{"compound": "Ba5Si8O21", "space_group": "C2/c", "method": "r²SCAN0", "volume of the unit cell (136 atoms) [Å³]": 2112, "volume per atom [Å³]": 15.53}